First-principles data

bulk Janus 2H-molybdenum sulfide selenide, at 300 K by r2SCAN+rVV10 -> third-order force as a percentage of the second-order force for classical thermal displacements 12, percentage contribution of four-phonon processes to the scattering of heat-carrying phonons 2, coherence contribution to lattice thermal conductivity in percent 0.00
TbNaP2S6 [P-1, triclinic], at 300 K by r2SCAN -> third-order force as a percentage of the second-order force for classical thermal displacements 17, percentage contribution of four-phonon processes to the scattering of heat-carrying phonons 16, coherence contribution to lattice thermal conductivity in percent 22
InLaS3 [P2_1/m, monoclinic], at 600 K by r2SCAN+rVV10 -> third-order force as a percentage of the second-order force for classical thermal displacements 27, percentage contribution of four-phonon processes to the scattering of heat-carrying phonons 13, coherence contribution to lattice thermal conductivity in percent 18
NaSr3RuO6 [R-3c], at 600 K by r2SCAN -> third-order force as a percentage of the second-order force for classical thermal displacements 23, percentage contribution of four-phonon processes to the scattering of heat-carrying phonons 10, coherence contribution to lattice thermal conductivity in percent 18
ferric chloride [P312, trigonal], at 600 K by r2SCAN+U+rVV10 -> third-order force as a percentage of the second-order force for classical thermal displacements 26, percentage contribution of four-phonon processes to the scattering of heat-carrying phonons 15, coherence contribution to lattice thermal conductivity in percent 18
alpha-Mg4B2S6O25, at 600 K by r2SCAN -> third-order force as a percentage of the second-order force for classical thermal displacements 18
potassium sulphide [Fm-3m, cubic], at 300 K by r2SCAN+rVV10 -> third-order force as a percentage of the second-order force for classical thermal displacements 28, percentage contribution of four-phonon processes to the scattering of heat-carrying phonons 13, coherence contribution to lattice thermal conductivity in percent 3
Na2BSO4F3 [P-1], at 300 K by r2SCAN -> third-order force as a percentage of the second-order force for classical thermal displacements 14
LaCrO3 [R-3c], at 600 K by r2SCAN+U -> third-order force as a percentage of the second-order force for classical thermal displacements 19, percentage contribution of four-phonon processes to the scattering of heat-carrying phonons 26, coherence contribution to lattice thermal conductivity in percent 27
Ca2Si5N8 [Cc], at 600 K by r2SCAN -> third-order force as a percentage of the second-order force for classical thermal displacements 17, percentage contribution of four-phonon processes to the scattering of heat-carrying phonons 19, coherence contribution to lattice thermal conductivity in percent 32
calcium hexaaluminate [P6_3mc, hexagonal], at 600 K by r2SCAN -> third-order force as a percentage of the second-order force for classical thermal displacements 16, percentage contribution of four-phonon processes to the scattering of heat-carrying phonons 15, coherence contribution to lattice thermal conductivity in percent 65
zinc orthoarsenite [Pbam, orthorhombic], at 300 K by r2SCAN -> third-order force as a percentage of the second-order force for classical thermal displacements 17, percentage contribution of four-phonon processes to the scattering of heat-carrying phonons 25, coherence contribution to lattice thermal conductivity in percent 19
In2Ca3P4 [Pnnm, orthorhombic], at 300 K by r2SCAN -> third-order force as a percentage of the second-order force for classical thermal displacements 19, percentage contribution of four-phonon processes to the scattering of heat-carrying phonons 14, coherence contribution to lattice thermal conductivity in percent 9
Si2Se [Cmcm, orthorhombic], at 300 K by r2SCAN+rVV10 -> third-order force as a percentage of the second-order force for classical thermal displacements 15, percentage contribution of four-phonon processes to the scattering of heat-carrying phonons 13, coherence contribution to lattice thermal conductivity in percent 0.00
VNiO3 [P-1, triclinic], at 300 K by r2SCAN+U -> third-order force as a percentage of the second-order force for classical thermal displacements 15, percentage contribution of four-phonon processes to the scattering of heat-carrying phonons 4, coherence contribution to lattice thermal conductivity in percent 3
Co2Al9 [P21/c], at 600 K by r2SCAN -> third-order force as a percentage of the second-order force for classical thermal displacements 22, percentage contribution of four-phonon processes to the scattering of heat-carrying phonons 9, coherence contribution to lattice thermal conductivity in percent 25